Computed values

When conduction-band electrons in RbAuTe (space group Pmma) is calculated with HSE06 + spin-orbit coupling, the highest power factor over relaxation time (300 K) is 4.0 ×10¹⁰ W/(m K² s), the highest power factor over relaxation time (600 K) is 11 ×10¹⁰ W/(m K² s) and the highest power factor over relaxation time (900 K) is 19 ×10¹⁰ W/(m K² s). We ran HSE06 hybrid DFT on Ta2IrO6 (space group P-3m1) and found that its bulk modulus is 285 GPa. When Sc2WIr5B2 (space group P4/mbm) is calculated with r2SCAN meta-GGA, the colour CIELAB (L*) is 79, the colour CIELAB (a*) is -2, the colour CIELAB (b*) is 3 and the colour CIELAB (C*) is 4. When Fe2CuAl (space group I4/mmm) is calculated with r2SCAN meta-GGA, the states at the Fermi level per eV per atom of its element (Fe 3d) is 0.43, the states at the Fermi level per eV per atom of its element (Cu 3d) is 0.078 and the states at the Fermi level per eV per atom of its element (Al 3p) is 0.21. We ran HSE06 hybrid DFT on Cu2MnO5 (space group P-1) and found that its sizes of the largest moments within atomic spheres (Mn) is 1.51 μB, its sizes of the largest moments within atomic spheres (Cu) is 1.01 μB and its sizes of the largest moments within atomic spheres (O) is 0.26 μB. When Ba5(PO4)3Br (space group P63/m) is calculated with r2SCAN meta-GGA, the electron mass (in the ab plane) is 0.94 m_e and the electron mass (along c) is 0.44 m_e. When TiP2O6F2 (space group P-3m1) is calculated with r2SCAN+rVV10 shifted to the HSE06 gap, the refractive index at long wavelengths is 1.74, the electronic permittivity is 3.02, the refractive index at 589 nm is 1.78, the birefringence at long wavelengths is 0.109, the birefringence at 589 nm is 0.125 and the Abbe number is 25. When the Pt2Zn (100) surface (space group Pmma) is calculated with r2SCAN meta-GGA, the work function is 4.95 eV.